{"compound": "Hf6InAl", "space_group": "P4/mmm", "method": "r2SCAN", "reflectivity (450 nm) [%]": 54, "reflectivity (550 nm) [%]": 59, "reflectivity (633 nm) [%]": 62, "reflectivity (650 nm) [%]": 61}
{"compound": "monoclinic ZrPdPt4", "space_group": "C2/m, no. 12", "method": "r2SCAN", "reflectivity (450 nm) [%]": 52, "reflectivity (550 nm) [%]": 57, "reflectivity (633 nm) [%]": 62, "reflectivity (650 nm) [%]": 63}
{"compound": "orthorhombic Ti5Sn2P2", "space_group": "Cmce, no. 64", "method": "r2SCAN", "reflectivity (450 nm) [%]": 45, "reflectivity (550 nm) [%]": 48, "reflectivity (633 nm) [%]": 51, "reflectivity (650 nm) [%]": 52}
{"compound": "monoclinic Hf2Mo2C3", "space_group": "C2/m, no. 12", "method": "r2SCAN", "reflectivity (450 nm) [%]": 47, "reflectivity (550 nm) [%]": 50, "reflectivity (633 nm) [%]": 48, "reflectivity (650 nm) [%]": 48}
{"compound": "trigonal TiRu3Be8", "space_group": "P3m1, no. 156", "method": "r2SCAN", "reflectivity (450 nm) [%]": 58, "reflectivity (550 nm) [%]": 59, "reflectivity (633 nm) [%]": 59, "reflectivity (650 nm) [%]": 58}
{"compound": "tetragonal PaRuPH", "space_group": "P4/nmm, no. 129", "method": "r2SCAN", "reflectivity (450 nm) [%]": 51, "reflectivity (550 nm) [%]": 46, "reflectivity (633 nm) [%]": 48, "reflectivity (650 nm) [%]": 48}
{"compound": "hexagonal Ni6Si2P", "space_group": "P-62m, no. 189", "method": "r2SCAN", "reflectivity (450 nm) [%]": 51, "reflectivity (550 nm) [%]": 55, "reflectivity (633 nm) [%]": 59, "reflectivity (650 nm) [%]": 60}
{"compound": "tetragonal BaRuGaP", "space_group": "P4/nmm, no. 129", "method": "r2SCAN", "reflectivity (450 nm) [%]": 37, "reflectivity (550 nm) [%]": 47, "reflectivity (633 nm) [%]": 53, "reflectivity (650 nm) [%]": 55}
{"compound": "rhombohedral SrMo6Te8", "space_group": "R-3, no. 148", "method": "r2SCAN+rVV10", "reflectivity (450 nm) [%]": 44, "reflectivity (550 nm) [%]": 42, "reflectivity (633 nm) [%]": 41, "reflectivity (650 nm) [%]": 40}
{"compound": "rhombohedral Ta2V3Mo", "space_group": "R-3m, no. 166", "method": "r2SCAN", "reflectivity (450 nm) [%]": 64, "reflectivity (550 nm) [%]": 60, "reflectivity (633 nm) [%]": 62, "reflectivity (650 nm) [%]": 62}
{"compound": "Li3La2AlSn4", "space_group": "P-4m2", "method": "r2SCAN", "reflectivity (450 nm) [%]": 55, "reflectivity (550 nm) [%]": 51, "reflectivity (633 nm) [%]": 50, "reflectivity (650 nm) [%]": 49}
{"compound": "LaAg3Au", "space_group": "I4mm", "method": "r2SCAN", "reflectivity (450 nm) [%]": 47, "reflectivity (550 nm) [%]": 60, "reflectivity (633 nm) [%]": 65, "reflectivity (650 nm) [%]": 65}
{"compound": "tetragonal SrMgRhGe2", "space_group": "I-4m2, no. 119", "method": "r2SCAN", "reflectivity (450 nm) [%]": 46, "reflectivity (550 nm) [%]": 40, "reflectivity (633 nm) [%]": 36, "reflectivity (650 nm) [%]": 37}
{"compound": "tetragonal Nb3VRu4", "space_group": "P4/mmm, no. 123", "method": "r2SCAN", "reflectivity (450 nm) [%]": 63, "reflectivity (550 nm) [%]": 60, "reflectivity (633 nm) [%]": 57, "reflectivity (650 nm) [%]": 57}
{"compound": "hexagonal Sc2Fe3Sn", "space_group": "P6_3/mmc, no. 194", "method": "r2SCAN", "reflectivity (450 nm) [%]": 52, "reflectivity (550 nm) [%]": 51, "reflectivity (633 nm) [%]": 55, "reflectivity (650 nm) [%]": 57}
{"compound": "cubic YScCuZn", "space_group": "F-43m, no. 216", "method": "r2SCAN", "reflectivity (450 nm) [%]": 29, "reflectivity (550 nm) [%]": 43, "reflectivity (633 nm) [%]": 51, "reflectivity (650 nm) [%]": 52}
{"compound": "rhombohedral BaZnAl2", "space_group": "R3m, no. 160", "method": "r2SCAN", "reflectivity (450 nm) [%]": 48, "reflectivity (550 nm) [%]": 59, "reflectivity (633 nm) [%]": 54, "reflectivity (650 nm) [%]": 52}
{"compound": "tetragonal BaIr2BP", "space_group": "I4mm, no. 107", "method": "r2SCAN", "reflectivity (450 nm) [%]": 35, "reflectivity (550 nm) [%]": 36, "reflectivity (633 nm) [%]": 41, "reflectivity (650 nm) [%]": 42}
{"compound": "orthorhombic MoRhIr4", "space_group": "Cmmm, no. 65", "method": "r2SCAN", "reflectivity (450 nm) [%]": 70, "reflectivity (550 nm) [%]": 71, "reflectivity (633 nm) [%]": 72, "reflectivity (650 nm) [%]": 73}
{"compound": "orthorhombic Sn3BiAs4", "space_group": "Cmmm, no. 65", "method": "r2SCAN+rVV10", "reflectivity (450 nm) [%]": 82, "reflectivity (550 nm) [%]": 79, "reflectivity (633 nm) [%]": 79, "reflectivity (650 nm) [%]": 79}
{"compound": "rhombohedral Sc8PTe3S3", "space_group": "R-3m, no. 166", "method": "r2SCAN", "reflectivity (450 nm) [%]": 31, "reflectivity (550 nm) [%]": 37, "reflectivity (633 nm) [%]": 41, "reflectivity (650 nm) [%]": 41}
{"compound": "CaLaMgAg", "space_group": "P4mm", "method": "r2SCAN", "reflectivity (450 nm) [%]": 51, "reflectivity (550 nm) [%]": 55, "reflectivity (633 nm) [%]": 59, "reflectivity (650 nm) [%]": 60}
{"compound": "monoclinic Pd3Cu2In2", "space_group": "C2/m, no. 12", "method": "r2SCAN", "reflectivity (450 nm) [%]": 46, "reflectivity (550 nm) [%]": 57, "reflectivity (633 nm) [%]": 65, "reflectivity (650 nm) [%]": 67}
{"compound": "orthorhombic La2WN3", "space_group": "Immm, no. 71", "method": "r2SCAN", "reflectivity (450 nm) [%]": 32, "reflectivity (550 nm) [%]": 40, "reflectivity (633 nm) [%]": 43, "reflectivity (650 nm) [%]": 42}